Q: What does r2SCAN give for NaCuO2 [C2/m, No. 12]?
A: The elastic tensor component C46 is 21.1 GPa.

Task: estimate the r2SCAN result for TaPd2Pt8 [C2/m, No. 12].
Answer: elastic tensor component C11 362 GPa, elastic tensor component C12 220 GPa, elastic tensor component C13 170 GPa, elastic tensor component C22 324 GPa, elastic tensor component C23 216 GPa and elastic tensor component C33 350 GPa

Task: estimate the r2SCAN result for Li(H2SeO3)(HSeO3) [Pc, No. 7].
Answer: elastic tensor component C11 64.2 GPa, elastic tensor component C12 12.1 GPa, elastic tensor component C13 11.9 GPa, elastic tensor component C22 44.8 GPa, elastic tensor component C23 23.5 GPa and elastic tensor component C33 66.2 GPa

Q: What does r²SCAN+U give for CaNiRhO4 [C2/c, No. 15]?
A: The elastic tensor component C11 is 113 GPa, the elastic tensor component C12 is 97.3 GPa, the elastic tensor component C13 is 109 GPa, the elastic tensor component C22 is 214 GPa, the elastic tensor component C23 is 143 GPa and the elastic tensor component C33 is 235 GPa.

Task: estimate the r2SCAN result for Ca2Pd6Ge [C2/m, No. 12].
Answer: elastic tensor component C11 166 GPa, elastic tensor component C12 80.0 GPa, elastic tensor component C13 88.5 GPa, elastic tensor component C22 175 GPa, elastic tensor component C23 93.4 GPa and elastic tensor component C33 153 GPa

Task: estimate the r2SCAN result for Pd4AgTe [P2_1/m, No. 11].
Answer: elastic tensor component C44 34.5 GPa, elastic tensor component C55 29.8 GPa, elastic tensor component C66 25.7 GPa, elastic tensor component C15 12.9 GPa, elastic tensor component C25 8.3 GPa and elastic tensor component C35 26.5 GPa

Task: estimate the r²SCAN+U result for cryolite-type Na3CrF6.
Answer: elastic tensor component C44 29.0 GPa, elastic tensor component C55 22.3 GPa, elastic tensor component C66 33.0 GPa, elastic tensor component C15 -1.5 GPa, elastic tensor component C25 -4.2 GPa and elastic tensor component C35 8.1 GPa

Q: What does r2SCAN give for MgZr3PdPt2Al2 [Amm2, No. 38]?
A: The elastic tensor component C11 is 156 GPa, the elastic tensor component C12 is 143 GPa, the elastic tensor component C13 is 129 GPa, the elastic tensor component C22 is 205 GPa, the elastic tensor component C23 is 89.9 GPa and the elastic tensor component C33 is 219 GPa.

Q: What does r2SCAN give for PtIn7GeO8 [F-43m]?
A: The elastic tensor component C11 is 224 GPa, the elastic tensor component C12 is 75.5 GPa and the elastic tensor component C44 is 42.4 GPa.

Q: What does r2SCAN give for La3Rh2Al4 [C2/m, No. 12]?
A: The elastic tensor component C46 is 10.9 GPa.

Q: What does r2SCAN give for GdNi2 [Fd-3m, No. 227]?
A: The elastic tensor component C11 is 176 GPa, the elastic tensor component C12 is 99.6 GPa and the elastic tensor component C44 is 57.2 GPa.

Task: estimate the r²SCAN+U result for NaFe2F6 [P4_2nm, No. 102].
Answer: elastic tensor component C11 98.7 GPa, elastic tensor component C12 73.6 GPa, elastic tensor component C13 59.0 GPa, elastic tensor component C33 148 GPa, elastic tensor component C44 23.0 GPa and elastic tensor component C66 73.1 GPa

Task: estimate the r2SCAN result for SrAg2SiSe2S2 [C2].
Answer: elastic tensor component C46 0.5 GPa

Task: estimate the r2SCAN result for MnPd5Pt6 [Immm, No. 71].
Answer: elastic tensor component C44 75.5 GPa, elastic tensor component C55 106 GPa and elastic tensor component C66 79.0 GPa

Task: estimate the r2SCAN result for ordered Ba0.5Sr0.5Pd2Si [P-6m2, No. 187].
Answer: elastic tensor component C11 129 GPa, elastic tensor component C12 79.0 GPa, elastic tensor component C13 43.0 GPa, elastic tensor component C33 99.8 GPa and elastic tensor component C44 16.2 GPa

Q: What does r2SCAN give for Au2CuIn [Pmmn, No. 59]?
A: The elastic tensor component C11 is 174 GPa, the elastic tensor component C12 is 113 GPa, the elastic tensor component C13 is 119 GPa, the elastic tensor component C22 is 141 GPa, the elastic tensor component C23 is 117 GPa and the elastic tensor component C33 is 118 GPa.

Task: estimate the r²SCAN+U+rVV10 result for Fe(BF4)2 [C2/m].
Answer: elastic tensor component C46 -5.4 GPa

Task: estimate the r²SCAN+rVV10 result for VMoS4 [P-6m2, No. 187].
Answer: elastic tensor component C11 208 GPa, elastic tensor component C12 59.4 GPa, elastic tensor component C13 10.3 GPa, elastic tensor component C33 46.1 GPa and elastic tensor component C44 12.4 GPa

Task: estimate the r²SCAN+rVV10 result for TiOS [P21/m] (remark: elastically unstable).
Answer: elastic tensor component C46 0.1 GPa

Q: What does r2SCAN give for Zr2SnC MAX phase [P6_3/mmc, No. 194]?
A: The elastic tensor component C11 is 241 GPa, the elastic tensor component C12 is 68.9 GPa, the elastic tensor component C13 is 91.6 GPa, the elastic tensor component C33 is 247 GPa and the elastic tensor component C44 is 95.4 GPa.

Q: What does r2SCAN give for Sc5Pt4Al [P4/mmm]?
A: The elastic tensor component C11 is 173 GPa, the elastic tensor component C12 is 105 GPa, the elastic tensor component C13 is 109 GPa, the elastic tensor component C33 is 144 GPa, the elastic tensor component C44 is 59.3 GPa and the elastic tensor component C66 is 62.9 GPa.

Task: estimate the r2SCAN result for Ti4SnSe8 [R-3m, No. 166].
Answer: elastic tensor component C11 103 GPa, elastic tensor component C12 20.7 GPa, elastic tensor component C13 18.4 GPa, elastic tensor component C33 46.5 GPa, elastic tensor component C44 21.2 GPa and elastic tensor component C14 -8.9 GPa

Q: What does r2SCAN give for Ti5Co4Pd [P4/mmm, No. 123]?
A: The elastic tensor component C11 is 224 GPa, the elastic tensor component C12 is 102 GPa, the elastic tensor component C13 is 137 GPa, the elastic tensor component C33 is 217 GPa, the elastic tensor component C44 is 79.3 GPa and the elastic tensor component C66 is 80.5 GPa.

Task: estimate the r2SCAN result for Bi4V2O11 [Cm, No. 8].
Answer: elastic tensor component C44 21.3 GPa, elastic tensor component C55 41.2 GPa, elastic tensor component C66 47.1 GPa, elastic tensor component C15 13.1 GPa, elastic tensor component C25 3.6 GPa and elastic tensor component C35 24.5 GPa